TaNb2VTe8 in P-1 was studied in r2SCAN, where its volume of the unit cell equals 1012 Å³, its number of formula units Z equals 3 and its volume per atom equals 28.12 Å³.
Cd2TeS in P-4m2 was studied in PBEsol, where its volume of the unit cell equals 117.0 Å³ and its number of formula units Z equals 1.
Within rVV10, CS14 in R-3m is found to have a volume of the unit cell (hexagonal axes, Z = 3) of 1143 Å³ and a volume per atom of 25.40 Å³.
Within r2SCAN, CaB2S4 in I4/m is found to have a volume of the unit cell of 262.0 Å³, a number of atoms in the cell of 14 and a volume per atom of 18.71 Å³.
LaCuH4 in P21/m was studied in r2SCAN, where its volume of the unit cell equals 120.1 Å³ and its number of formula units Z equals 2.
Within PBEsol, TiRuAl2 in F-43m is found to have a volume of the unit cell of 226.4 Å³, a number of formula units Z of 4 and a volume per atom of 14.15 Å³.
Ga4In4As3PSb4 in P3m1 was studied in PET-OMat-S+D3(BJ) (machine-learned potential), where its volume of the unit cell equals 452.9 Å³, its number of atoms in the cell equals 16 and its volume per atom equals 28.30 Å³.
Ag2CdSiSe3S in P1 was studied in r2SCAN, where its volume of the unit cell (Z = 1) equals 197.8 Å³.
RbBiSeTe in R3m was studied in LDA, where its volume of the unit cell (hexagonal axes, 12 atoms) equals 396.4 Å³ and its volume per atom equals 33.04 Å³.
Within PBEsol, HgCdSSe in P63mc is found to have a volume of the unit cell (8 atoms) of 213.7 Å³.
SnVS4 in P2/m was studied in BEEF-vdW (remark: doubtful: it relaxed to a cell whose proportions differ from the given one's by over 8%), where its volume of the unit cell equals 136.1 Å³ and its number of atoms in the cell equals 6.
CaLaIr4Be4 in P4/mmm was studied in r2SCAN+rVV10, where its volume of the unit cell equals 160.7 Å³, its number of atoms in the cell equals 10 and its volume per atom equals 16.07 Å³.